Calculated properties

compound	space group	case	method	result
Ge1 Nb1 Rh1	No. 216	at 300 kelvin	r²SCAN	lattice thermal conductivity 35 W/(m K); isotopically pure lattice thermal conductivity 38 W/(m K); lattice thermal conductivity in 100 nm grains 19 W/(m K); lattice thermal diffusivity 16 mm²/s; isochoric heat capacity 2.20 MJ/(m³ K); heat capacity weighted anharmonic linewidth percent of frequency 0.24
Ca2 O5 Te1	No. 15	at 600 kelvin	r²SCAN	lattice thermal conductivity 2.5 W/(m K); isotopically pure lattice thermal conductivity 2.5 W/(m K); lattice thermal conductivity in 100 nm grains 2.2 W/(m K); lattice thermal diffusivity 0.83 mm²/s; isochoric heat capacity 3.00 MJ/(m³ K); heat capacity weighted anharmonic linewidth percent of frequency 5.0
Cd2OS	Cm	at 300 K	r²SCAN	lattice thermal conductivity 4.1 W/(m K); isotopically pure lattice thermal conductivity 4.2 W/(m K); lattice thermal conductivity in 100 nm grains 2.9 W/(m K); lattice thermal diffusivity 2.2 mm²/s; isochoric heat capacity 1.84 MJ/(m³ K); heat capacity weighted anharmonic linewidth percent of frequency 1.6
Fe1 Ir1 O6 Sc1	No. 163	at 600 kelvin	r2SCAN+U	lattice thermal conductivity 2.8 W/(m K); isotopically pure lattice thermal conductivity 2.8 W/(m K); lattice thermal conductivity in 100 nm grains 2.3 W/(m K); lattice thermal diffusivity 0.79 mm²/s; isochoric heat capacity 3.53 MJ/(m³ K); heat capacity weighted anharmonic linewidth percent of frequency 4.8
Sc2 Se3	No. 11	at 300 kelvin	r2SCAN+rVV10	lattice thermal conductivity (a) 3.2 W/(m K); lattice thermal conductivity (b) 5.9 W/(m K); lattice thermal conductivity (c) 2.9 W/(m K)
Cr1 Fe1 Ir1 O6	No. 163	at 600 kelvin	r2SCAN+U	lattice thermal conductivity 3.0 W/(m K); isotopically pure lattice thermal conductivity 3.0 W/(m K); lattice thermal conductivity in 100 nm grains 2.5 W/(m K); lattice thermal diffusivity 0.79 mm²/s; isochoric heat capacity 3.73 MJ/(m³ K); heat capacity weighted anharmonic linewidth percent of frequency 3.9
Co1 F6 Pd1	No. 148	at 300 kelvin	r2SCAN+U	lattice thermal conductivity (a) 9.1 W/(m K); lattice thermal conductivity (b) 9.1 W/(m K); lattice thermal conductivity (c) 13 W/(m K)
Bi1 Ca2 Ga1 O6	No. 14	at 300 kelvin	r²SCAN	lattice thermal conductivity 3.9 W/(m K); isotopically pure lattice thermal conductivity 3.9 W/(m K); lattice thermal conductivity in 100 nm grains 3.0 W/(m K); lattice thermal diffusivity 1.4 mm²/s; isochoric heat capacity 2.75 MJ/(m³ K); heat capacity weighted anharmonic linewidth percent of frequency 2.9